DFT results

tetragonal Rh2PdIn4 (#139) / r2SCAN / ΔE_hull: 48 meV atom⁻¹ / cohesive energy: 3.99 eV atom⁻¹ / electronic density of states at the Fermi level N(EF): 0.40 per eV per atom / bare linear specific-heat coefficient γb: 6.51 mJ/(mol K²) / crystal density: 9.76 g/cc
tetragonal SrMg2RuGa (#123) / r2SCAN / ΔE_hull: 80 meV atom⁻¹ / cohesive energy: 3.07 eV atom⁻¹ / electronic density of states at the Fermi level N(EF): 0.32 per eV per atom / bare linear specific-heat coefficient γb: 3.75 mJ/(mol K²) / crystal density: 4.22 g/cc
orthorhombic YNiCu2Ga (#44) / r2SCAN / ΔE_hull: 97 meV atom⁻¹ / cohesive energy: 4.20 eV atom⁻¹ / electronic density of states at the Fermi level N(EF): 0.55 per eV per atom / bare linear specific-heat coefficient γb: 6.50 mJ/(mol K²) / crystal density: 7.22 g/cc
orthorhombic GeTaTe4 (#36) / r2SCAN+rVV10 / ΔE_hull: 53 meV atom⁻¹ / cohesive energy: 3.95 eV atom⁻¹ / electronic density of states at the Fermi level N(EF): 0.49 per eV per atom / bare linear specific-heat coefficient γb: 6.96 mJ/(mol K²) / crystal density: 7.47 g/cc / formation energy per atom including spin-orbit coupling: -0.207 eV atom⁻¹
tetragonal SmNi9In2 (#127) / r2SCAN / ΔE_hull: 0.0 meV atom⁻¹ / electronic density of states at the Fermi level N(EF): 0.77 per eV per atom / bare linear specific-heat coefficient γb: 21.6 mJ/(mol K²) / crystal density: 9.30 g/cc / total magnetic moment without the 4f contribution: 0.00 μB per formula unit
tetragonal PtAu4Zn5 (#123) / r2SCAN / ΔE_hull: 21 meV atom⁻¹ / cohesive energy: 2.96 eV atom⁻¹ / electronic density of states at the Fermi level N(EF): 0.26 per eV per atom / bare linear specific-heat coefficient γb: 6.2 mJ/(mol K²) / crystal density: 14.18 g/cc / formation energy per atom including spin-orbit coupling: -0.288 eV atom⁻¹
tetragonal GdIrBN (#129) / r2SCAN / ΔE_hull: 0.0 meV atom⁻¹ / cohesive energy: 6.78 eV atom⁻¹ / electronic density of states at the Fermi level N(EF): 0.13 per eV per atom / bare linear specific-heat coefficient γb: 1.24 mJ/(mol K²) / crystal density: 11.81 g/cc / formation energy per atom including spin-orbit coupling: -1.250 eV atom⁻¹
cubic Ba2CaRuO6 (#225) / r2SCAN / ΔE_hull: 0.0 meV atom⁻¹ / cohesive energy: 5.38 eV atom⁻¹ / electronic density of states at the Fermi level N(EF): 0.60 per eV per atom / bare linear specific-heat coefficient γb: 14.2 mJ/(mol K²) / crystal density: 5.85 g/cc